According to r²SCAN+rVV10, K2CrHf2Se6 (C2/m) has an energy offset ΔE to the next same-spin valence band of 1.11 eV. According to DFT (PBEsol), Co3Si (Pm-3m) (-0.75% isotropic strain within the (111) plane) has a lowest ω_opt(Γ) (< 0 if imaginary) of 199.9 cm^-1. According to r²SCAN with HSE06 band edges, a molybdenum dopant on a tantalum site in Ta2Pd3Se8 (Pbam) (growth conditions giving the lowest defect formation energy) (remark: further charges may be stable) has a defect formation energy at the valence band maximum (q = +1) of -0.17 eV and a defect formation energy at the valence band maximum (q = 0) of 0.63 eV. According to r2SCAN meta-GGA, Mg4HfZn5 (P4/mmm) has an ε1 at 633 nm of -19 and an Im(ε) at 633 nm of 22. At the r2SCAN meta-GGA level, Ca2AlF7 (Pnma) shows a calculated energy band gap of 8.17 eV. At the r2SCAN meta-GGA level, SrLuCuS3 (Cmcm) shows an ε(0) of 14.6. According to r2SCAN meta-GGA, YAgW2O8 (P-1) has a stiffness coefficient c45 of 13.5 GPa, a stiffness coefficient c46 of -15.6 GPa and a stiffness coefficient c56 of -7.4 GPa. At the r2SCAN meta-GGA level, Mg2In (Immm) shows a CIELAB lightness of 94, an a* (CIELAB colour) of -1, a CIELAB yellow-blue coordinate b* of -1 and a colour coordinate C* (CIELAB) of 1. At the r2SCAN meta-GGA level, Mn2Fe4GeSi (R-3m) shows a bulk modulus K of 144 GPa. According to r²SCAN+rVV10 shifted to the HSE06 gap, C8H28Cl8N4O2Sn (P-1) has a refractive index at 589 nm for light polarized at 18° to a of 1.71, a refractive index at 589 nm in a direction 32° from the b axis of 1.72 and a 589 nm refractive index for polarization 29° off the c-axis of 1.73. According to WC, Ti4TaN4 (I4/m) has a density of states within about 0.2 eV of the Fermi energy of 0.430 states/eV per atom. At the r2SCAN meta-GGA level, HfZr2N (Cmc2_1) (-3% isotropic strain within the (010) plane) shows an a-axis length of 3.135 Å, a lattice parameter b of 17.40 Å, a unit cell dimension c of 5.043 Å, a theoretical density of 9.054 g/cm^3, an average distance from each atom to its closest neighbor of 2.218 Å and a shortest N–X distance (X in the first shell) of 2.160 Å.